First-principles data

compound & symmetry & method & result \\
\hline
Mn-Ru-Ni-Al compound MnRu2NiAl4 & Cmmm & SevenNet-l3i5 (machine-learned potential) & unit cell volume 428.8 Å³; number of atoms in the cell 32 \\
tantalum heminitride (Ta2N) & P-31m & PBEsol & unit cell volume 117.9 Å³; number of formula units Z 3 \\
Hf-Ni-Ga compound HfNiGa & P-62m & r2SCAN & unit cell volume 135.8 Å³; number of formula units Z 3; volume per atom 15.09 Å³ \\
Cr-Mn-Rh-Ga compound CrMnRh4Ga2 & P4/mmm & r2SCAN & unit cell volume (Z = 1) 109.0 Å³ \\